Computed values

NaCaSiO4H [No. 4]
functional: r2SCAN meta-GGA
energy above the convex hull: 0.0 meV/atom
E_coh per atom: 5.32 eV per atom
mass density: 2.80 g/cm³